DFT results

YbAgAuSi2 in I-4m2 by r2SCAN meta-GGA -> C_abs/V of a small sphere in water (400–700 nm) 17 μm²/μm³, C_abs/V of a small sphere in water (700–1350 nm) 9.1 μm²/μm³
Ni3Cu in P4/mmm by r2SCAN meta-GGA -> C_abs/V of a small sphere in water (400–700 nm) 15 μm²/μm³, C_abs/V of a small sphere in water (700–1350 nm) 3.2 μm²/μm³
orthorhombic LaSn intermetallic in Cmcm, orthorhombic by r2SCAN meta-GGA -> C_abs/V of a small sphere in water (400–700 nm) 14 μm²/μm³, C_abs/V of a small sphere in water (700–1350 nm) 5.8 μm²/μm³
Pd9CuBi2 in P4/mmm by r2SCAN meta-GGA -> C_abs/V of a small sphere in water (400–700 nm) 13 μm²/μm³, C_abs/V of a small sphere in water (700–1350 nm) 3.1 μm²/μm³
hexagonal CaPt4Ga6 intermetallic in P-6m2, hexagonal by r2SCAN meta-GGA -> C_abs/V of a small sphere in water (400–700 nm) 22 μm²/μm³, C_abs/V of a small sphere in water (700–1350 nm) 3.3 μm²/μm³
tetragonal HfTiRh intermetallic in P4/nmm, tetragonal by r2SCAN meta-GGA -> C_abs/V of a small sphere in water (400–700 nm) 14 μm²/μm³, C_abs/V of a small sphere in water (700–1350 nm) 4.4 μm²/μm³
monoclinic V3Mo8 intermetallic in C2/m, monoclinic by r2SCAN meta-GGA -> C_abs/V of a small sphere in water (400–700 nm) 9.9 μm²/μm³, C_abs/V of a small sphere in water (700–1350 nm) 3.7 μm²/μm³
hexagonal NiCu intermetallic in P-6m2, hexagonal by r2SCAN meta-GGA -> C_abs/V of a small sphere in water (400–700 nm) 17 μm²/μm³, C_abs/V of a small sphere in water (700–1350 nm) 4.3 μm²/μm³